Computed values

Task: estimate the r2SCAN+U result for rhombohedral Ni4O8Ra in R-3m.
Answer: net magnetization 0.00 Bohr magnetons per atom

Q: What does hybrid DFT (HSE06) give for rhombohedral As2CrSc(11-20) in R-3m (7.5 Å film)?
A: The net magnetization is 0.86 Bohr magnetons per atom.